Simulation summary

Within DFT (r2SCAN), orthorhombic F1 Nb1 O2 in No. 19 is found to have an electron effective mass along c of 1.5 m_0, an electron effective mass m$_e$* along the a direction of 1.5 m_0 and an electron effective mass along [010] of 1.6 m_0.
PtAu(SO4)2 in C2/m was studied in DFT (r2SCAN), where its effective mass m$_n$* for electrons 3° away from the a axis equals 1.8 m_0, its electron effective mass along [010] equals 3.2 m_0 and its electron mass 3° off the ab-plane normal equals 19 m_0.
Within DFT (r2SCAN), trigonal O6 Sr1 Te1 Zr1 in No. 163 is found to have a conduction-band effective mass parallel to the ab plane of 0.61 m_0 and an electron effective mass along c of 3.8 m_0.
monoclinic Ce2 Cs3 Pu1 Te6 in No. 12 was studied in r2SCAN+rVV10, where its electron effective mass along [010] equals 25 m_0.